Computed values

[DFT (PBEsol)] Na3As-type Li3P: formation energy = -0.71 eV per atom
[r²SCAN+rVV10] Zn2GeTe4 (I-42m): formation energy = -0.31 eV per atom
[DFT (r2SCAN)] La2VPt3Ge4 (P-4m2): formation energy = -0.96 eV per atom
[DFT (r2SCAN)] BaY5Zn6 (Cmmm): formation energy = -0.28 eV per atom
[DFT (r2SCAN)] K2NaBiF6 (P21/c): formation energy = -2.84 eV per atom
[DFT (r2SCAN)] Zr3Co3Zn (Cmcm): formation energy = -0.23 eV per atom
[DFT (r2SCAN)] Fe4GaB4 (Immm): formation energy = -0.19 eV per atom
[revPBE+D3] tolbachite (CuCl2): formation energy = -0.51 eV per atom [measured: formation enthalpy -220 kJ/mol, or -0.76 eV/atom (298 K)]
[mBEEF] BaNiSi2 (R3m): formation energy = -0.41 eV per atom
[r²SCAN+rVV10] LiSrSeBr (R-3m): formation energy = -2.00 eV per atom
[DFT (r2SCAN)] Ba2P7Cl (P21/m): formation energy = -0.99 eV per atom
[MACE-MPA-0 (machine-learned potential)] Mg5Cd3C4 (P-43m): formation energy = 0.56 eV per atom
[DFT (r2SCAN)] HfZrCdC (Amm2), 1 + 1 superlattice: formation energy = -0.70 eV per atom
[DFT (r2SCAN)] Li4Cl3Br (Pm-3m): formation energy = -2.00 eV per atom
[DFT (r2SCAN)] Zr2Ir (I4/mcm): formation energy = -0.73 eV per atom
[DFT (PBEsol)] MnCo4In5 (P4/mmm): formation energy = 0.12 eV per atom
[DFT (r2SCAN)] Pt2Pd6AsP (Cm): formation energy = -0.34 eV per atom
[GAM] Ag2MgZnAs2 (P-4m2): formation energy = 0.17 eV per atom
[r²SCAN+U] YMnCrO5 (P21/c): formation energy = -2.71 eV per atom
[DFT (r2SCAN)] PtAgZn6 (P-6m2): formation energy = -0.21 eV per atom
[WC] TaNb3B4 (Cm) (remark: doubtful: it includes the strain energy of another functional's geometry): formation energy = -0.84 eV per atom
[DFT (r2SCAN)] MgPd5 (Cmmm): formation energy = -0.33 eV per atom
[revPBE] BaMn2Sb2 (I4/mmm): formation energy = -0.46 eV per atom
[r²SCAN+rVV10] Fr5KBr6 (C2/m): formation energy = -1.93 eV per atom
[hybrid DFT (HSE06)] In4P3N (R3m) (remark: doubtful: it includes the strain energy of another functional's geometry): formation energy = -0.09 eV per atom
[r²SCAN+rVV10] K2HgAs6O15 (P3): formation energy = -1.37 eV per atom
[hybrid DFT (HSE06)] VMo3SSe7 (P3m1) (remark: doubtful: it includes the strain energy of another functional's geometry): formation energy = -0.77 eV per atom
[WC] Sc2PtO2 (I4/mmm): formation energy = -2.67 eV per atom
[TPSS] BaCaMg4Au6 (I4/mmm) (remark: doubtful: it includes the strain energy of another functional's geometry): formation energy = -0.54 eV per atom
[r²SCAN+rVV10] Ag2Mo2O7 (P-1): formation energy = -1.62 eV per atom
[r²SCAN+U] Ca4TiO5 (C2/m): formation energy = -3.12 eV per atom
[PET-OMat-S (machine-learned potential)] YRhIn (P-62m): formation energy = -0.75 eV per atom